First-principles data

With r2SCAN, we obtain for tetragonal Ta4BaO6 (P4/mmm) a crystallographic density D_x of 11.10 g cm⁻³, an E_compound − E_competing phases of 18 meV/atom, a cohesive energy per atom of 7.30 eV atom⁻¹ and a DOS at E_F of 0.17 per eV per atom.
Calculations on rhombohedral BiRh3Mg3 (R-3m) with r2SCAN yield a crystallographic density D_x of 7.92 g cm⁻³, an E_compound − E_competing phases of 41 meV/atom, a cohesive energy per atom of 3.81 eV atom⁻¹ and a DOS at E_F of 0.49 per eV per atom.
Calculations on cubic RuV7 (Im-3m) with r2SCAN yield a crystallographic density D_x of 7.210 g cm⁻³, an average nearest-neighbor distance ⟨d_NN⟩ of 2.577 Å, a unit-cell parameter a of 5.952 Å and an average distance from the Ru site to its 8 nearest neighbors of 2.577 Å.
Calculations on rhombohedral PtNi3Mg2 (R-3m) with r2SCAN yield a crystallographic density D_x of 8.40 g cm⁻³, an E_compound − E_competing phases of 41 meV/atom, a cohesive energy per atom of 4.19 eV atom⁻¹ and a DOS at E_F of 0.83 per eV per atom.
Calculations on amorphous Nb62Bi38 oxide with r²SCAN+rVV10 (remark: a learned potential made the glass) yield a mass density ρ_m of 6.07 g cm⁻³.
With r2SCAN, we obtain for rhombohedral AlMg3La4 (R-3m) a crystallographic density D_x of 4.48 g cm⁻³, an E_compound − E_competing phases of 17 meV/atom, a cohesive energy per atom of 3.25 eV atom⁻¹ and a DOS at E_F of 1.09 per eV per atom.
Calculations on Ba3Ti3O6(BO3)2 (P-62m) with r2SCAN yield a crystallographic density D_x of 4.99 g cm⁻³.
With r2SCAN, we obtain for monoclinic SnMgPb2Te4 (P2/m) a crystallographic density D_x of 6.897 g cm⁻³, an average nearest-neighbor distance ⟨d_NN⟩ of 3.115 Å, a unit-cell parameter a of 7.758 Å, a unit cell dimension b of 4.491 Å, a lattice constant c of 7.817 Å and an angle between the a and c axes of the conventional cell of 109.3 deg.
Calculations on a-(SiO2)0.729(Al2O3)0.105(TiO2)0.099(MgO)0.066 with a learned potential yield a dens. of 2.367 g cm⁻³, a number density of 68.797 atoms/nm³ and an average cation coordination number of 4.107.
With a learned potential, we obtain for amorphous Ge36Sb19Te45 a dens. of 5.606 g cm⁻³, a number density of 31.640 atoms/nm³ and an average coordination of 3.180.
With r²SCAN+rVV10, we obtain for a-(In2O3)0.527(ZnO)0.336(SnO2)0.137 (remark: a learned potential made the glass) a dens. of 6.628 g cm⁻³, a Young's modulus (Y) of 99.3 GPa, an average cation coordination number of 5.36, a mean bond length of 2.123 Å and an energy of formation ΔE_f of -1.72 eV atom⁻¹.
With r2SCAN, we obtain for triclinic Ti3Sc4O12 (P-1) a crystallographic density D_x of 4.20 g cm⁻³ and a cohesive energy per atom of 6.99 eV atom⁻¹.
Calculations on orthorhombic ZnLa2Si (Pmc2_1) with r2SCAN yield a crystallographic density D_x of 5.782 g cm⁻³, an average nearest-neighbor distance ⟨d_NN⟩ of 2.873 Å, a unit-cell parameter a of 4.191 Å, a unit cell dimension b of 5.997 Å, a lattice constant c of 8.484 Å and an average distance from the Zn site to its 2 nearest neighbors of 2.562 Å.
With PBEsol, we obtain for monoclinic Bi2PtZnO8 (P2/m) a crystallographic density D_x of 9.037 g cm⁻³, an average nearest-neighbor distance ⟨d_NN⟩ of 2.013 Å, a unit-cell parameter a of 4.698 Å, a unit cell dimension b of 6.693 Å, a lattice constant c of 4.712 Å and an angle between the a and c axes of the conventional cell of 90.36 deg.
With r2SCAN, we obtain for tetragonal CuBiBa2O6 (I4/mmm) a crystallographic density D_x of 7.52 g cm⁻³.
Calculations on SnV4O12 (C2/c) with r²SCAN+rVV10 yield a crystallographic density D_x of 4.28 g cm⁻³, an E_compound − E_competing phases of 35 meV/atom and a cohesive energy per atom of 5.75 eV atom⁻¹.
Calculations on amorphous Fe66Zr17Ga10Mo7 with r2SCAN (remark: a learned potential made the glass) yield a dens. of 7.680 g cm⁻³, a mean coordination number ⟨r⟩ of 12.4, a mean bond length of 2.728 Å and an energy of formation ΔE_f of 0.039 eV atom⁻¹.
Calculations on rocksalt MnO with r2SCAN yield a crystallographic density D_x of 5.48 g cm⁻³ and a cohesive energy per atom of 4.91 eV atom⁻¹. Measurements on it find a density of 5.43 g/cm³ (293 K) and a cohesive energy of 918.8 kJ/mol (atomization enthalpy from thermochemical formation enthalpies).
With r²SCAN+rVV10, we obtain for amorphous In6Ge5Se89 (remark: a learned potential made the glass) a mass density ρ_m of 4.42 g cm⁻³.
With r2SCAN, we obtain for Fe79Nb2Cu1Si4B14 amorphous alloy (at.%) (remark: a learned potential made the glass) a mass density ρ_m of 7.35 g cm⁻³.
With r2SCAN, we obtain for tetragonal SnAu3Sr (P4/nmm) a crystallographic density D_x of 10.90 g cm⁻³, an average nearest-neighbor distance ⟨d_NN⟩ of 2.826 Å, a unit-cell parameter a of 6.498 Å, a lattice constant c of 5.754 Å and an average distance from the Sn site to its 5 nearest neighbors of 2.695 Å.
With r²SCAN+U, we obtain for orthorhombic Ga2GeO5 (Pnnm) a crystallographic density D_x of 4.96 g cm⁻³. As measured, it has a density of 4.98 g/cm³.
With r²SCAN+rVV10, we obtain for a-(HfO2)0.699(MgO)0.208(Nb2O5)0.055(Al2O3)0.038 (remark: a learned potential made the glass) a mass density ρ_m of 7.83 g cm⁻³.
With r²SCAN+rVV10, we obtain for NaAgGaAlO4 (P21) a crystallographic density D_x of 4.74 g cm⁻³, an E_compound − E_competing phases of 63 meV/atom and a cohesive energy per atom of 4.91 eV atom⁻¹.